| crystal | symmetry | experiment | method | result |
|---|---|---|---|---|
| MgTi2Ir2CuGa2 | P-4m2 | - | r2SCAN meta-GGA | C$_{11}$ 287 GPa; C$_{12}$ 79.9 GPa; C$_{13}$ 161 GPa; C$_{33}$ 195 GPa; C$_{44}$ 94.5 GPa; C$_{66}$ 17.6 GPa |
| S | C2/m | S (Fddd): band gap = 2.65 eV (298 K) | rev-vdW-DF2 | calculated energy gap 0.00 eV |
| Ba$_2$Sc$_2$O$_5$ | Pbam | - | r2SCAN meta-GGA | average Bader volume per Ba atom 23.2 Å3; average Bader volume per Sc atom 9.4 Å3; average Bader volume per O atom 15.1 Å3 |
| LiYAs$_2$O$_7$ | C2 | - | r2SCAN shifted to the HSE06 gap | refractive index n (λ → ∞) 1.70; ε$_∞$ 2.90; 589 nm refractive index 1.72; long-wavelength Δn 0.025; birefringence at 589 nm 0.024; V$_d$ 53 |